First-principles data

HSE06 hybrid DFT predicts that ordered Hg$_{0.6}$Zn$_{0.4}$S (R3m) (-1% biaxial strain in the (11-20) plane) has a volume of 23.3 Å3/atom.
r2SCAN meta-GGA predicts that Ag1 Mo1 O6 Te1 (P$\bar{3}$1c) has a volume of 13.4 Å3/atom.